Calculated properties

| compound | space group | measured | functional | ΔH_f [eV/atom] |
|---|---|---|---|---|
| potassium iridium silicide KIr₂Si₂ | I4/mmm | - | r2SCAN meta-GGA | -0.6 |
| lithium silver bismuth oxide LiAg₃Bi₂O₆ | P6₃22 | - | r2SCAN meta-GGA | -0.9 |
| RhSCl | P2/m | - | r²SCAN+rVV10 | -0.5 |
| platinum(II) bromide (PtBr₂) | C2/m | PtBr2 (phase not stated): formation enthalpy -82 kJ/mol (298 K) | rev-vdW-DF2 | -0.1 |